First-principles data

Calculations on C14H20Br3IN2 (No. 15) with r2SCAN+rVV10 yield a unit cell volume (160 atoms) of 1920 Å³. Calculations on Ag2Zn3Al (R-3m) with r2SCAN+D3(BJ) yield a unit cell volume (hexagonal axes, 18 atoms) of 271.5 Å³. Calculations on BiSbSSe2 (C2/m) with r2SCAN+rVV10 yield a cell volume V (Z = 4) of 543.5 Å³ and a volume per atom of 27.18 Å³. Calculations on V2Zr2CN (No. 10) with DFT-PBEsol yield a conventional cell volume of 79.55 Å³, a number of atoms in the cell of 6 and a volume per atom of 13.26 Å³. With B3LYP, we obtain for CuCa2O3 (No. 71) a unit cell volume of 154.0 Å³ and a number of atoms in the cell of 12. Calculations on ordered Sn0.5GeSi1.5N4 (No. 6) with DFT (r2SCAN) yield a cell volume V of 167.7 Å³ and a number of atoms in the cell of 14. Calculations on TaMo2O8 (Cm) with r2SCAN+U+rVV10 yield a conventional cell volume of 313.9 Å³ and a number of formula units Z of 2. Calculations on Cu2Pd3W (No. 123) with DFT (r2SCAN) yield a cell volume of 83.08 Å³ and a number of atoms in the cell of 6.